{"compound": "Eu11Zn6Sb12", "space_group": "C2/m", "method": "r²SCAN+rVV10", "Zn–Sb nearest-neighbor distance [Å]": 2.66, "Eu–Sb nearest-neighbor distance [Å]": 3.13}
{"compound": "RbTlThBr₆ (rubidium thallium thorium bromide)", "space_group": "No. 163", "method": "r²SCAN+rVV10", "Th–Br nearest-neighbor distance [Å]": 2.84, "Tl–Br nearest-neighbor distance [Å]": 3.30, "Rb–Br nearest-neighbor distance [Å]": 3.41}
{"compound": "Li2AgPuBr8", "space_group": "P-1", "method": "r²SCAN+rVV10", "Li–Br nearest-neighbor distance [Å]": 2.56, "Ag–Br nearest-neighbor distance [Å]": 2.63, "Pu–Br nearest-neighbor distance [Å]": 2.74}
{"compound": "Na₂GdOsO₆ (sodium gadolinium osmium oxide)", "space_group": "No. 12", "method": "r²SCAN", "Os–O nearest-neighbor distance [Å]": 1.87, "Gd–O nearest-neighbor distance [Å]": 2.26, "Na–O nearest-neighbor distance [Å]": 2.39}
{"compound": "Ca2Ni2RhGe2", "space_group": "Pmma", "method": "r²SCAN", "Ni–Ge nearest-neighbor distance [Å]": 2.37, "Rh–Ge nearest-neighbor distance [Å]": 2.51, "Ca–Ni nearest-neighbor distance [Å]": 2.77, "Ca–Ge nearest-neighbor distance [Å]": 3.05}
{"compound": "K2InMoF6", "space_group": "Pmmn", "method": "r²SCAN+U", "Mo–F nearest-neighbor distance [Å]": 2.02, "In–F nearest-neighbor distance [Å]": 2.34, "K–F nearest-neighbor distance [Å]": 2.64}
{"compound": "YAgSnS₃ (yttrium silver tin sulfide)", "space_group": "No. 62", "method": "r²SCAN", "Ag–S nearest-neighbor distance [Å]": 2.42, "Sn–S nearest-neighbor distance [Å]": 2.56, "Y–S nearest-neighbor distance [Å]": 2.72}
{"compound": "Mg-V-Rh compound MgV₂Rh₃", "space_group": "No. 123", "method": "r²SCAN", "V–Rh nearest-neighbor distance [Å]": 2.55, "Mg–Rh nearest-neighbor distance [Å]": 2.75}
{"compound": "Ba-Ir-Au compound Ba₄IrAu", "space_group": "No. 15", "method": "r²SCAN+rVV10", "Ba–Ir nearest-neighbor distance [Å]": 2.89, "Ba–Au nearest-neighbor distance [Å]": 3.21}
{"compound": "Ti2Rh5Au", "space_group": "Pbam", "method": "r²SCAN", "Ti–Rh nearest-neighbor distance [Å]": 2.62, "shortest Rh–Rh bond length [Å]": 2.68, "Rh–Au nearest-neighbor distance [Å]": 2.72}
{"compound": "BaC₂O₄·2H₂O", "space_group": "No. 14", "method": "r²SCAN+rVV10", "H–O nearest-neighbor distance [Å]": 0.98, "C–O nearest-neighbor distance [Å]": 1.25, "Ba–O nearest-neighbor distance [Å]": 2.71}
{"compound": "SrThI₆ (strontium thorium iodide)", "space_group": "No. 15", "method": "r²SCAN+rVV10", "Th–I nearest-neighbor distance [Å]": 3.07, "Sr–I nearest-neighbor distance [Å]": 3.25}
{"compound": "B2 CdY", "space_group": "No. 221", "method": "r²SCAN", "Y–Cd nearest-neighbor distance [Å]": 3.24}
{"compound": "PtTe₂F", "space_group": "No. 12", "method": "r²SCAN+rVV10", "Te–F nearest-neighbor distance [Å]": 2.05, "Pt–Te nearest-neighbor distance [Å]": 2.66}
{"compound": "K2TlAlF6", "space_group": "R-3", "method": "r²SCAN", "Al–F nearest-neighbor distance [Å]": 1.82, "K–F nearest-neighbor distance [Å]": 2.64, "Tl–F nearest-neighbor distance [Å]": 2.70}
{"compound": "LaRh2Al9", "space_group": "I41/amd", "method": "r²SCAN", "Rh–Al nearest-neighbor distance [Å]": 2.59, "La–Al nearest-neighbor distance [Å]": 3.35}
{"compound": "MoWTe₃Se", "space_group": "No. 156", "method": "r²SCAN+rVV10", "W–Se nearest-neighbor distance [Å]": 2.57, "Mo–Te nearest-neighbor distance [Å]": 2.71, "W–Te nearest-neighbor distance [Å]": 2.71}
{"compound": "Sr2Cu3GaAl4", "space_group": "P-4m2", "method": "r²SCAN", "Cu–Al nearest-neighbor distance [Å]": 2.53, "Ga–Al nearest-neighbor distance [Å]": 2.58, "Sr–Al nearest-neighbor distance [Å]": 3.27}
{"compound": "Ho-Co-Ga compound HoCoGa₅", "space_group": "No. 123", "method": "r²SCAN", "Co–Ga nearest-neighbor distance [Å]": 2.44, "Ho–Ga nearest-neighbor distance [Å]": 2.95}
{"compound": "Lu2O2Se", "space_group": "P63/mmc", "method": "r²SCAN", "Lu–O nearest-neighbor distance [Å]": 2.23, "Lu–Se nearest-neighbor distance [Å]": 2.91}
{"compound": "MgAgAs-type PtErSb", "method": "r²SCAN", "Er–Pt nearest-neighbor distance [Å]": 2.83, "Pt–Sb nearest-neighbor distance [Å]": 2.83}
{"compound": "Mn₂O₃F", "space_group": "No. 5", "method": "r²SCAN+U", "Mn–O nearest-neighbor distance [Å]": 1.86, "Mn–F nearest-neighbor distance [Å]": 1.96}
{"compound": "GdSiO₄H", "space_group": "No. 14", "method": "r²SCAN", "H–O nearest-neighbor distance [Å]": 0.97, "Si–O nearest-neighbor distance [Å]": 1.61, "Gd–O nearest-neighbor distance [Å]": 2.26}
{"compound": "NaMgGa(SO4)3", "space_group": "R3c", "method": "r²SCAN", "S–O nearest-neighbor distance [Å]": 1.45, "Ga–O nearest-neighbor distance [Å]": 1.95, "Mg–O nearest-neighbor distance [Å]": 1.98, "Na–O nearest-neighbor distance [Å]": 2.41}